Simulation summary

r2SCAN predicts that Sc2RuAl3 (P63/mmc) has a bulk modulus B of 119 GPa.

r2SCAN gives W₂NiCu (P3̄) a ρ_calc of 15.12 g/cc, a ΔE vs. competing phases of 65 meV atom⁻¹, an E_coh per atom of 6.08 eV per atom and a DOS at the Fermi level of 0.51 per eV per atom.